{"formula": "Cs2KCeBr6", "sg": "Fm-3m", "xc": "r²SCAN+U", "density-of-states mass of conduction electrons [m₀]": 21, "300 K effective density of conduction-band states NC [cm⁻³]": 2.3e+21, "energy difference from the first conduction band to the next with the same spin [eV]": 0.00, "exchange splitting between the conduction band minima of the two spin channels [eV]": 0.86, "effective hole mass for density of states calculations [m₀]": 20, "effective density of states in the valence band at 300 K [cm⁻³]": 2.3e+21}
{"formula": "TlSrO₂Br", "sg": "No. 11", "xc": "r²SCAN+rVV10", "density-of-states mass of conduction electrons [m₀]": 0.57, "300 K effective density of conduction-band states NC [cm⁻³]": 1.1e+19, "energy separation to the next conduction band [eV]": 1.44, "effective mass (holes) [m₀]": 4.1, "effective hole mass for density of states calculations [m₀]": 8.6, "effective density of states in the valence band at 300 K [cm⁻³]": 6.3e+20}
{"formula": "CsRb2ZnCl5", "sg": "I4/mcm", "xc": "r²SCAN+rVV10", "density-of-states mass of conduction electrons [m₀]": 0.46, "300 K effective density of conduction-band states NC [cm⁻³]": 7.8e+18, "energy separation to the next conduction band [eV]": 1.26, "effective mass (holes) [m₀]": 3.4, "effective hole mass for density of states calculations [m₀]": 6.9, "effective density of states in the valence band at 300 K [cm⁻³]": 4.5e+20}
{"formula": "Y2Cr2O7", "sg": "I41/a", "xc": "r²SCAN+U", "density-of-states mass of conduction electrons [m₀]": 2.0, "300 K effective density of conduction-band states NC [cm⁻³]": 7.3e+19, "energy difference from the first conduction band to the next with the same spin [eV]": 0.16, "exchange splitting between the conduction band minima of the two spin channels [eV]": 1.67, "effective mass (holes) [m₀]": 3.4, "effective hole mass for density of states calculations [m₀]": 6.5}
{"formula": "EuB2O4Cl", "sg": "P-1", "xc": "r2SCAN", "density-of-states mass of conduction electrons [m₀]": 13, "300 K effective density of conduction-band states NC [cm⁻³]": 1.2e+21, "energy difference from the first conduction band to the next with the same spin [eV]": 0.00, "exchange splitting between the conduction band minima of the two spin channels [eV]": 4.07, "effective mass (holes) [m₀]": 5.3, "effective hole mass for density of states calculations [m₀]": 6.6}
{"formula": "Na₃LiCe₂S₆", "sg": "No. 12", "xc": "r2SCAN", "density-of-states mass of conduction electrons [m₀]": 28, "300 K effective density of conduction-band states NC [cm⁻³]": 3.7e+21, "energy separation to the next conduction band [eV]": 0.00, "effective mass (holes) [m₀]": 3.8, "effective hole mass for density of states calculations [m₀]": 10, "effective density of states in the valence band at 300 K [cm⁻³]": 8.4e+20}
{"formula": "C₂H₈AuClN₄S₂", "sg": "No. 15", "xc": "r²SCAN+rVV10", "density-of-states mass of conduction electrons [m₀]": 4.3, "300 K effective density of conduction-band states NC [cm⁻³]": 2.2e+20, "energy separation to the next conduction band [eV]": 0.17, "effective mass (holes) [m₀]": 1.0, "effective hole mass for density of states calculations [m₀]": 2.4, "effective density of states in the valence band at 300 K [cm⁻³]": 9.2e+19}
{"formula": "Rb₂LiAgF₆", "sg": "No. 225", "xc": "r2SCAN", "density-of-states mass of conduction electrons [m₀]": 5.0, "300 K effective density of conduction-band states NC [cm⁻³]": 2.8e+20, "energy difference from the first conduction band to the next with the same spin [eV]": 0.09, "effective mass (holes) [m₀]": 3.3, "effective hole mass for density of states calculations [m₀]": 4.8, "effective density of states in the valence band at 300 K [cm⁻³]": 2.6e+20}
{"formula": "RbPrHgSe₃", "sg": "No. 63", "xc": "r²SCAN+rVV10", "density-of-states mass of conduction electrons [m₀]": 0.25, "300 K effective density of conduction-band states NC [cm⁻³]": 3.2e+18, "energy separation to the next conduction band [eV]": 0.93, "effective mass (holes) [m₀]": 0.88, "effective hole mass for density of states calculations [m₀]": 1.1, "effective density of states in the valence band at 300 K [cm⁻³]": 3.1e+19}
{"formula": "KTl₃Br₆", "sg": "No. 14", "xc": "r²SCAN+rVV10", "density-of-states mass of conduction electrons [m₀]": 8.9, "300 K effective density of conduction-band states NC [cm⁻³]": 6.7e+20, "energy separation to the next conduction band [eV]": 0.00, "effective mass (holes) [m₀]": 2.7, "effective hole mass for density of states calculations [m₀]": 4.0, "effective density of states in the valence band at 300 K [cm⁻³]": 2e+20}
{"formula": "BaSbF5", "sg": "Pbcm", "xc": "r2SCAN", "density-of-states mass of conduction electrons [m₀]": 0.76, "300 K effective density of conduction-band states NC [cm⁻³]": 1.7e+19, "energy separation to the next conduction band [eV]": 0.09, "effective mass (holes) [m₀]": 2.9, "effective hole mass for density of states calculations [m₀]": 2.8, "effective density of states in the valence band at 300 K [cm⁻³]": 1.2e+20}
{"formula": "MnAsO₂At", "sg": "No. 11", "xc": "r2SCAN", "density-of-states mass of conduction electrons [m₀]": 6.0, "300 K effective density of conduction-band states NC [cm⁻³]": 3.7e+20, "energy difference from the first conduction band to the next with the same spin [eV]": 0.03, "effective mass (holes) [m₀]": 0.73, "effective hole mass for density of states calculations [m₀]": 1.4, "effective density of states in the valence band at 300 K [cm⁻³]": 4.1e+19}
{"formula": "ZnO", "sg": "P63mc", "xc": "r2SCAN", "density-of-states mass of conduction electrons [m₀]": 0.19, "300 K effective density of conduction-band states NC [cm⁻³]": 2.1e+18, "energy separation to the next conduction band [eV]": 0.65, "effective mass (holes) [m₀]": 2.2, "effective hole mass for density of states calculations [m₀]": 3.4, "effective density of states in the valence band at 300 K [cm⁻³]": 1.6e+20, "experimental value": "ZnO (wurtzite, P63mc): hole mass = 0.59 m_e"}
{"formula": "Ca₂MnO₃(PO₄)", "sg": "No. 8", "xc": "r²SCAN+U", "density-of-states mass of conduction electrons [m₀]": 4.0, "300 K effective density of conduction-band states NC [cm⁻³]": 2e+20, "energy difference from the first conduction band to the next with the same spin [eV]": 0.42, "effective mass (holes) [m₀]": 33, "effective hole mass for density of states calculations [m₀]": 20, "effective density of states in the valence band at 300 K [cm⁻³]": 2.2e+21}
{"formula": "Tl₂ReOCl₅", "sg": "No. 107", "xc": "r²SCAN+rVV10", "density-of-states mass of conduction electrons [m₀]": 3.9, "300 K effective density of conduction-band states NC [cm⁻³]": 1.9e+20, "energy separation to the next conduction band [eV]": 0.00, "effective mass (holes) [m₀]": 2.9, "effective hole mass for density of states calculations [m₀]": 11, "effective density of states in the valence band at 300 K [cm⁻³]": 9.1e+20}
{"formula": "RaBeH4", "sg": "Ama2", "xc": "r2SCAN", "density-of-states mass of conduction electrons [m₀]": 0.92, "300 K effective density of conduction-band states NC [cm⁻³]": 2.2e+19, "energy separation to the next conduction band [eV]": 0.88, "effective mass (holes) [m₀]": 2.0, "effective hole mass for density of states calculations [m₀]": 3.4, "effective density of states in the valence band at 300 K [cm⁻³]": 1.6e+20}
{"formula": "NaLi₂BeF₆", "sg": "No. 15", "xc": "r2SCAN", "density-of-states mass of conduction electrons [m₀]": 30, "300 K effective density of conduction-band states NC [cm⁻³]": 4.1e+21, "energy difference from the first conduction band to the next with the same spin [eV]": 0.00, "effective mass (holes) [m₀]": 22, "effective hole mass for density of states calculations [m₀]": 16, "effective density of states in the valence band at 300 K [cm⁻³]": 1.6e+21}
{"formula": "orthorhombic Li₃CrF₆", "xc": "HSE06", "density-of-states mass of conduction electrons [m₀]": 29, "300 K effective density of conduction-band states NC [cm⁻³]": 4e+21, "effective mass (holes) [m₀]": 27, "smallest eigenvalue of the hole effective mass tensor [m₀]": 17, "effective hole mass for density of states calculations [m₀]": 19, "effective density of states in the valence band at 300 K [cm⁻³]": 2e+21}
{"formula": "C₂₈H₂₄CoN₁₈", "sg": "No. 2", "xc": "r²SCAN+rVV10", "density-of-states mass of conduction electrons [m₀]": 11, "300 K effective density of conduction-band states NC [cm⁻³]": 9.7e+20, "energy difference from the first conduction band to the next with the same spin [eV]": 1.50, "exchange splitting between the conduction band minima of the two spin channels [eV]": 1.53, "effective hole mass for density of states calculations [m₀]": 15, "effective density of states in the valence band at 300 K [cm⁻³]": 1.4e+21}
{"formula": "TlFeCl4", "sg": "P21/m", "xc": "r²SCAN+U+rVV10", "density-of-states mass of conduction electrons [m₀]": 17, "300 K effective density of conduction-band states NC [cm⁻³]": 1.7e+21, "energy difference from the first conduction band to the next with the same spin [eV]": 0.00, "effective mass (holes) [m₀]": 3.4, "effective hole mass for density of states calculations [m₀]": 5.6, "effective density of states in the valence band at 300 K [cm⁻³]": 3.3e+20}
{"formula": "Mo₃N₂Cl₁₁", "sg": "No. 29", "xc": "r²SCAN+U+rVV10", "density-of-states mass of conduction electrons [m₀]": 6.2, "300 K effective density of conduction-band states NC [cm⁻³]": 3.8e+20, "energy difference from the first conduction band to the next with the same spin [eV]": 0.00, "exchange splitting between the conduction band minima of the two spin channels [eV]": 0.55, "effective hole mass for density of states calculations [m₀]": 12, "effective density of states in the valence band at 300 K [cm⁻³]": 1.1e+21}
{"formula": "Na3CeY2S6", "sg": "C2/m", "xc": "r2SCAN", "density-of-states mass of conduction electrons [m₀]": 1.1, "300 K effective density of conduction-band states NC [cm⁻³]": 3.1e+19, "energy difference from the first conduction band to the next with the same spin [eV]": 0.12, "exchange splitting between the conduction band minima of the two spin channels [eV]": 0.07, "effective hole mass for density of states calculations [m₀]": 22, "effective density of states in the valence band at 300 K [cm⁻³]": 2.6e+21}
{"formula": "RbIrS₂", "sg": "No. 160", "xc": "r2SCAN", "density-of-states mass of conduction electrons [m₀]": 1.7, "300 K effective density of conduction-band states NC [cm⁻³]": 5.5e+19, "energy separation to the next conduction band [eV]": 0.95, "effective mass (holes) [m₀]": 1.1, "effective hole mass for density of states calculations [m₀]": 4.7, "effective density of states in the valence band at 300 K [cm⁻³]": 2.5e+20}
{"formula": "Cs₄ThMo₄O₁₆", "sg": "No. 13", "xc": "r2SCAN", "density-of-states mass of conduction electrons [m₀]": 10, "300 K effective density of conduction-band states NC [cm⁻³]": 7.9e+20, "energy separation to the next conduction band [eV]": 0.00, "effective mass (holes) [m₀]": 18, "effective hole mass for density of states calculations [m₀]": 10, "effective density of states in the valence band at 300 K [cm⁻³]": 7.9e+20}
{"formula": "YBi₃O₆", "sg": "No. 148", "xc": "r2SCAN", "density-of-states mass of conduction electrons [m₀]": 1.2, "300 K effective density of conduction-band states NC [cm⁻³]": 3.5e+19, "energy separation to the next conduction band [eV]": 0.36, "effective mass (holes) [m₀]": 3.2, "effective hole mass for density of states calculations [m₀]": 6.4, "effective density of states in the valence band at 300 K [cm⁻³]": 4.1e+20}
{"formula": "CaMgNiH₄", "sg": "No. 198", "xc": "r2SCAN", "density-of-states mass of conduction electrons [m₀]": 8.7, "300 K effective density of conduction-band states NC [cm⁻³]": 6.4e+20, "energy separation to the next conduction band [eV]": 0.00, "effective mass (holes) [m₀]": 1.9, "effective hole mass for density of states calculations [m₀]": 10, "effective density of states in the valence band at 300 K [cm⁻³]": 8.1e+20}
{"formula": "K₃Ca(PO₄)₂", "sg": "No. 12", "xc": "r2SCAN", "density-of-states mass of conduction electrons [m₀]": 2.1, "300 K effective density of conduction-band states NC [cm⁻³]": 7.9e+19, "effective mass (holes) [m₀]": 6.4, "effective hole mass for density of states calculations [m₀]": 8.8, "effective density of states in the valence band at 300 K [cm⁻³]": 6.6e+20, "energy separation to the next valence band of the same spin [eV]": 0.00}
{"formula": "CsTaOCl4", "sg": "C2", "xc": "r²SCAN+rVV10", "density-of-states mass of conduction electrons [m₀]": 2.7, "300 K effective density of conduction-band states NC [cm⁻³]": 1.1e+20, "energy separation to the next conduction band [eV]": 0.27, "effective mass (holes) [m₀]": 2.3, "effective hole mass for density of states calculations [m₀]": 4.4, "effective density of states in the valence band at 300 K [cm⁻³]": 2.3e+20}
{"formula": "C24H16Cl2CuN2O4", "sg": "P-1", "xc": "r²SCAN+rVV10", "density-of-states mass of conduction electrons [m₀]": 2.3, "300 K effective density of conduction-band states NC [cm⁻³]": 8.6e+19, "energy difference from the first conduction band to the next with the same spin [eV]": 0.03, "exchange splitting between the conduction band minima of the two spin channels [eV]": 0.03, "effective mass (holes) [m₀]": 48, "effective hole mass for density of states calculations [m₀]": 11}
{"formula": "NiIn(BO₃)₂", "sg": "No. 2", "xc": "r²SCAN+U", "density-of-states mass of conduction electrons [m₀]": 3.8, "300 K effective density of conduction-band states NC [cm⁻³]": 1.9e+20, "energy difference from the first conduction band to the next with the same spin [eV]": 2.09, "effective mass (holes) [m₀]": 2.6, "effective hole mass for density of states calculations [m₀]": 5.9, "effective density of states in the valence band at 300 K [cm⁻³]": 3.6e+20}
{"formula": "Nb₃SBr₆Cl", "sg": "No. 156", "xc": "r²SCAN+rVV10", "density-of-states mass of conduction electrons [m₀]": 7.0, "300 K effective density of conduction-band states NC [cm⁻³]": 4.6e+20, "energy separation to the next conduction band [eV]": 0.67, "effective mass (holes) [m₀]": 7.3, "effective hole mass for density of states calculations [m₀]": 11, "effective density of states in the valence band at 300 K [cm⁻³]": 8.7e+20}
{"formula": "C₂₀H₂₆N₄NiO₈", "sg": "No. 2", "xc": "r²SCAN+rVV10", "density-of-states mass of conduction electrons [m₀]": 7.0, "300 K effective density of conduction-band states NC [cm⁻³]": 4.7e+20, "energy separation to the next conduction band [eV]": 0.52, "effective mass (holes) [m₀]": 6.5, "effective hole mass for density of states calculations [m₀]": 5.4, "effective density of states in the valence band at 300 K [cm⁻³]": 3.1e+20}